monoclinic ZnTcO$_{3}$F$_{3}$ (P2$_{1}$) / r2SCAN+rVV10 / bulk modulus: 38 GPa